{"formula": "CuCoF₆", "sg": "P-1", "xc": "r²SCAN+U", "band-gap shift per unit pressure [meV/GPa]": 4.3, "calculated band-gap deformation potential dE_g/d ln V [eV]": -0.15, "calculated direct band gap deformation potential ∂E_g,dir/∂ln V [eV]": -0.09, "normalized volume derivative of the magnetic moment, (V/M)(dM/dV)": -0.13, "modulus of hydrostatic compression [GPa]": 35.5}
{"formula": "PtS2", "sg": "R-3m", "case": "S vacancy, in the growth that favours it most", "xc": "r²SCAN+rVV10 with HSE06 band edges", "remark": "further charges may be stable", "E_form at the VBM (q = 0) [eV]": 1.92, "E_form at the VBM (q = -1) [eV]": 3.51, "E_form at the VBM (q = -2) [eV]": 5.52, "E_form at the VBM (q = -3) [eV]": 8.00, "E_form at the VBM (q = -4) [eV]": 10.57}
{"formula": "Si2GeSn", "sg": "Imm2", "case": "neutral Ge vacancy, 32-atom cell", "xc": "PBEsol", "average outward relaxation of the first-neighbor shell around the defect [Å]": -0.144, "greatest distance moved by any host atom [Å]": 0.317}
{"formula": "NbV2C2", "sg": "R-3m", "xc": "RPA@r²SCAN", "heat of formation [eV atom⁻¹]": -0.55}
{"formula": "Ti₄CN", "sg": "Imma", "xc": "r²SCAN+rVV10", "volumetric mass density [g/cm^3]": 4.72, "E_hull (compound itself excluded from the hull) [meV atom⁻¹]": 38, "cohesive energy of the solid [eV atom⁻¹]": 6.47, "density of states at the Fermi level [per eV per atom]": 0.49}
{"formula": "Hf₄IrAu", "sg": "P4/mmm", "case": "+2% uniaxial strain along [001]", "xc": "PBEsol", "mean density of states in a window of roughly ±0.2 eV centred on E_F [states/eV per atom]": 0.518, "ΔE vs. the undeformed cell [meV atom⁻¹]": 2.378, "uniaxial tensile stress (negative in compression) [GPa]": 1.990}
{"formula": "C₂₁H₁₉P", "sg": "P1", "xc": "HSE06", "calculated electronic band gap [eV]": 3.60}
{"formula": "Ni₂PdF₈", "sg": "C2/m", "xc": "r²SCAN+U", "energy above the ground-state hull [meV atom⁻¹]": 69, "volumetric mass density [g/cm^3]": 4.90}